Calculated properties

Calculations on the Ca-Tl-Pb compound CaTl₂Pb (space group No. 123) with GGA-PBEsol yield a volume of the unit cell (Z = 1) of 110.4 Å³.
Calculations on the tantalum boride Ta₅B₆ (space group No. 65) with r²SCAN yield a volume of the unit cell (Z = 2) of 233.9 Å³.
Calculations on the potassium lithium beryllium arsenide KLiBe₂As₂ (space group No. 164) with r2SCAN+rVV10 yield a volume of the unit cell of 111.7 Å³ and a number of atoms in the cell of 6.
Calculations on the zinc rhodium nickel carbide ZnRh₂NiC (space group No. 123) with GGA-PBEsol yield a volume of the unit cell of 59.05 Å³, a number of formula units Z of 1 and a volume per atom of 11.81 Å³.